Simulation summary

We ran r2SCAN+rVV10 on a SiO2 (101) (P41212)/ZnPtF6 (01-12) stack and found that its d_min (film–substrate) is 1.57 Å.